Computed values

With r2SCAN+rVV10, we obtain for a self-trapped electron polaron in tetragonal BaCaTe<sub>4</sub> in P4/nbm (remark: no self-trapped carrier was found) a self-trapping energy of 0.00 eV. Calculations on a self-trapped electron in Ag2GaAlTe4 in I-4 with r2SCAN+rVV10 (remark: no self-trapped carrier was found) yield a self-trapping energy of 0.00 eV. With r²SCAN, we obtain for a self-trapped hole in chalcopyrite CuAlSe2 in I-42d (remark: no self-trapped carrier was found) a self-trapping energy of 0.00 eV. With r²SCAN, we obtain for a self-trapped electron polaron in beta-dicalcium silicate a self-trapping energy of 0.65 eV, an energy level below the conduction band minimum of 2.89 eV, a lattice distortion energy of 2.24 eV and an activation energy for hopping of 0.65 eV. With r2SCAN+rVV10, we obtain for a small hole polaron in spinel Er<sub>2</sub>MgSe<sub>4</sub> (remark: no self-trapped carrier was found) a self-trapping energy of 0.00 eV. With r2SCAN+rVV10, we obtain for a small hole polaron in orthorhombic Cd<sub>4</sub>TeSe<sub>3</sub> in Pmm2 (remark: no self-trapped carrier was found) a self-trapping energy of 0.00 eV. Calculations on a small hole polaron in tetragonal Sr<sub>3</sub>O(CO<sub>4</sub>) in I4/mcm with r²SCAN yield a self-trapping energy of 0.57 eV, a trap level above the valence band edge of 1.98 eV and a lattice distortion energy of 1.38 eV. With r²SCAN, we obtain for a self-trapped electron polaron in cubic TaRuAs in F-43m (remark: no self-trapped carrier was found) a self-trapping energy of 0.00 eV. Calculations on a small hole polaron in orpiment (arsenic trisulfide) with r2SCAN+rVV10 (remark: no self-trapped carrier was found) yield a self-trapping energy of 0.00 eV. Calculations on a small hole polaron in orthorhombic MgZnSe<sub>2</sub> in Pmn2<sub>1</sub> with r2SCAN+rVV10 (remark: no self-trapped carrier was found) yield a self-trapping energy of 0.00 eV. Calculations on a small hole polaron in orthorhombic magnesium heptaboride in Imma with r²SCAN (remark: no self-trapped carrier was found) yield a self-trapping energy of 0.00 eV.